orthorhombic LiTaO$_{3}$ in Cmcm, holes by HSE06+SOC → thermopower at 900 K for a doping level of 1e+18 cm⁻³ 825 μV/K, thermopower at 900 K for a doping level of 1e+19 cm⁻³ 626 μV/K, thermopower at 900 K for a doping level of 1e+20 cm⁻³ 429 μV/K, thermopower at 900 K for a doping level of 1e+21 cm⁻³ 239 μV/K
monoclinic LiScP$_{2}$O$_{7}$ in P2$_{1}$ by DFT (r2SCAN) → elastic tensor component C$_{11}$ 120 GPa, elastic tensor component C$_{12}$ 35.3 GPa, elastic tensor component C$_{13}$ 44.3 GPa, elastic tensor component C$_{22}$ 115 GPa, elastic tensor component C$_{23}$ 47.6 GPa, elastic tensor component C$_{33}$ 113 GPa
SrPtAs in P213, (502) surface by r2SCAN+rVV10 (remark: perhaps lowered by a distortion) → E$_{surf}$ 0.93 J/m^2
CrPd2Pt in P4/mmm by DFT (r2SCAN) → ε$_{1}$ at 633 nm -11, imaginary relative permittivity (2nk) at 633 nm 14
monoclinic Pd$_{8}$Zn$_{2}$Bi in C2/m by DFT (r2SCAN) → avg. Im ε$_{inter}$ for λ from 800 to 2500 nm 47
monoclinic CoI$_{2}$O$_{6}$ in P2$_{1}$, P$_\text{O}$ center (site 1 of 6), substituted fraction x = 1/24 by DFT (r2SCAN) (remark: doubtful) → substitutional energy 4.20 eV
hexagonal Zr$_{5}$Bi$_{3}$N in P6$_{3}$/mcm by DFT (r2SCAN) → Zr 4d electron count per atom (filled states) 3.1, normalized first moment of the occupied Zr 4d projected density of states about E$_{F}$ -2.31 eV, Bi 6s electron count per atom (filled states) 1.6, normalized first moment of the occupied Bi 6s projected density of states about E$_{F}$ -12.09 eV, Bi 6p electron count per atom (filled states) 3.5, normalized first moment of the occupied Bi 6p projected density of states about E$_{F}$ -3.85 eV
tetragonal SrPbF$_{4}$ in P4/mmm by r2SCAN shifted to the HSE06 gap → direct absorption edge (α = 1 μm⁻¹) 6.44 eV, computed onset–gap separation (E$_{onset}$ − E$_{gap}$) 0.82 eV, direct absorption edge (α = 10 μm⁻¹) 6.55 eV, direct contribution to the absorption coefficient at 589 nm 0.00 per μm, ideal solar cell efficiency for a 0.5 μm thick absorber with direct absorption only 0.0 %